Calculated properties

MoSbS$_{4}$ (space group P3, No. 143) was studied in r2SCAN+rVV10, where its unit-cell volume equals 1518 Å³ and its number of atoms in the cell equals 72.